First-principles data

ZnCuS2 [P-4m2] | DFT (PBEsol) | compression modulus: 86 GPa
double perovskite Sr₂AlSbO₆ | DFT (r2SCAN) | compression modulus: 177 GPa
Fe2P-type Mn₂P | DFT (r2SCAN) | compression modulus: 111 GPa
Pr3Lu3CrSbTe [Pnnm] | DFT (r2SCAN) | compression modulus: 50 GPa
V2WO8 [P212121] | r2SCAN+U | compression modulus: 39 GPa
CaPdCd₂ intermetallic [No. 62] | DFT (r2SCAN) | compression modulus: 65 GPa
Y₂MoCrSi₂C [No. 8] | DFT (r2SCAN) | compression modulus: 125 GPa
niobium technetium oxide (NbTcO₄) [No. 60] | DFT (r2SCAN) | compression modulus: 250 GPa